Computed values

Q: What does PBEsol+D3(BJ) give for O8SSeTe2 [Cm] (remark: doubtful: it includes the strain energy of another functional's geometry)?
A: The mixing energy relative to TeSO4 and TeSeO4 in the Ima2 structure is -0.963 meV/atom.